DFT results

Cr16MoV3Nb4 in No. 215 by r²SCAN -> cell volume 313.3 Å³, number of formula units Z 1